Na$_{2}$FeAlSi$_{4}$O$_{12}$ (space group C2, #5) by HSE06 -> computed least direct gap 4.33 eV
BaMgO$_{2}$ (space group Cmcm, #63) by HSE06 -> computed least direct gap 4.82 eV, computed band gap with spin-orbit coupling 4.67 eV
MgVCl$_{4}$ (space group P2/m, #10) by r2SCAN+U+rVV10 -> computed least direct gap 3.49 eV
RbCdHfF7 (space group Cmcm) by HSE06 -> computed least direct gap 7.44 eV, computed band gap with spin-orbit coupling 7.44 eV, computed least direct gap with spin-orbit coupling 7.44 eV
C$_{7}$H$_{6}$NNaO$_{3}$S$_{2}$ (space group P2$_{1}$2$_{1}$2$_{1}$, #19) by HSE06 -> computed least direct gap 3.55 eV, computed band gap with spin-orbit coupling 3.50 eV
PrLa2K3S6 (space group C2/m, No. 12) by HSE06 (remark: 4f levels left out) -> computed least direct gap 3.48 eV
Tm$_{2}$(CO$_{3}$)$_{3}$ (space group I2$_{1}$3, #199) by HSE06 (remark: 4f levels left out) -> computed least direct gap 7.96 eV
CuScGaF$_{7}$ (space group P-1, #2) by HSE06 -> computed least direct gap 3.90 eV, computed band gap with spin-orbit coupling 3.88 eV
CaHf2O5 (space group P21/c) by HSE06 -> computed least direct gap 5.40 eV, computed band gap with spin-orbit coupling 5.36 eV, density 8.95 g/cm³, energy above competing phases 66 meV/atom
MgHf$_{4}$TiCo$_{5}$Sb$_{5}$Te (space group P3m1, #156) by r²SCAN -> computed least direct gap 0.60 eV
C$_{5}$H$_{10}$Cl$_{2}$CuN$_{4}$ (space group P-1, #2) by HSE06 -> computed least direct gap 3.28 eV
Ta$_{3}$SeI$_{7}$ (space group P6$_{3}$mc, #186) by HSE06 -> computed least direct gap 1.25 eV, computed band gap with spin-orbit coupling 1.20 eV, computed least direct gap with spin-orbit coupling 1.20 eV